DFT results

Formula & Space group & System & Theory & Result \\
\hline
Zr2AuAl2 & C2/m & - & DFT-r2SCAN & width of hyperbolic range 0.00 eV; mean interband ε2 from 800 to 2500 nm 37 \\
YZnSn & P6$_3$/mmc, no. 194 & +1% biaxial strain in the (0001) plane, other dimensions held & DFT-r2SCAN & mean distance to the nearest neighbour 2.855 Å \\
TiFeCo$_2$Ir$_2$Ga$_2$ & P$\bar{4}$m2, no. 115 & - & DFT-r2SCAN & unscreened plasma energy of free electrons 3.08 eV; least unscreened plasma energy over polarisations 1.74 eV; lowest plasmon 19.31 eV; sunlight absorbed by an opaque piece 48 %; daylight through a 10 nm film 13 %; width of hyperbolic range 0.00 eV \\
LaAg$_3$Zn$_2$ & Cmcm, no. 63 & - & DFT-r2SCAN & states at the Fermi level 0.37 per eV per atom \\
Rb2PbCd2Se4 & C2/m & +1% uniaxial strain along [010] & DFT-r2SCAN & lowest optical phonon at the zone centre (negative if imaginary) 32.62 cm⁻¹; mean electronic relative permittivity 5.630; long-wavelength refractive index (mean over directions) 2.373 \\
Gd$_3$MoO$_7$ & P2$_1$2$_1$2$_1$, no. 19 & - & r2SCAN+U & field gradient Vzz (Mo) -4.81 ×10²¹ V/m²; field gradient's asymmetry (Mo) 0.34; quadrupole coupling size (Mo) 2.56 MHz; highest NQR line (Mo) 0.750 MHz \\
YSbV$_2$O$_8$ & I$\bar{4}$m2, no. 119 & - & r2SCAN+D3(BJ)-ATM & lowest optical phonon at the zone centre (negative if imaginary) -101.8 cm⁻¹; mean electronic relative permittivity 5.303; long-wavelength refractive index (mean over directions) 2.303; birefringence (extraordinary less ordinary index) 0.324 \\
Sr$_2$Au$_3$Zn & Fmmm, no. 69 & - & DFT-r2SCAN & density 9.13 g/cm³ \\